Q: What does r2SCAN+rVV10 give for Pt2Si(100) grown on BiCuS2(001) (remark: this method failed a lab check: work of separation)?
A: The work of separation is 1.27 J m⁻².

Q: What does r2SCAN+rVV10 give for Ta2C(10-10) grown on Cu3Al(100)?
A: The work of separation is 4.14 J m⁻², the shortest distance across the interface is 2.48 Å and the CPD is -0.56 eV.

Q: What does r2SCAN+rVV10 give for Cu(111) grown on PdS(110) (remark: this method failed a lab check: work of separation)?
A: The work of separation is 1.65 J m⁻².

Task: estimate the r2SCAN+rVV10 result for Ti5Al2C3(0001) grown on LiTl(111).
Answer: work of separation 2.53 J m⁻², shortest distance across the interface 2.83 Å and CPD 0.78 eV

Task: estimate the r2SCAN+rVV10 result for Nb2AlC(0001) grown on ZnO(10-10) (remark: this method failed a lab check: work of separation).
Answer: work of separation 3.21 J m⁻²

Task: estimate the r2SCAN+rVV10 result for YAlO3(110) grown on BaI2(001).
Answer: work of separation 0.846 J m⁻², shortest distance across the interface 2.54 Å and interface dipole (ID) -0.295 eV

Q: What does r2SCAN+rVV10 give for Pm-3m KTaO3(100) on Amm2 BaTiO3(100)?
A: The work of separation is 1.18 J m⁻², the shortest distance across the interface is 2.00 Å and the interface dipole (ID) is -2.61 eV.

Task: estimate the r2SCAN+rVV10 result for TaIrTe4(001) grown on AlGaAs2(100) [zincblende (110)] (remark: this method failed a lab check: work of separation).
Answer: work of separation 0.28 J m⁻²